First-principles data

## FePt5 (Amm2)
r2SCAN with spin–orbit coupling results
magnetic anisotropy constant: 3.91 MJ/m³
magnetic anisotropy energy: 2.2 meV per magnetic atom
magnetic anisotropy field: 15 T
magnetic hardness parameter: 3.27
bound on the energy product: 91 kJ/m³
spin magnetisation: 0.68 T

## MgMnPd$_2$ (P4/mmm)
r2SCAN with spin–orbit coupling results
magnetic anisotropy constant: 0.45 MJ/m³
magnetic anisotropy energy: 0.17 meV per magnetic atom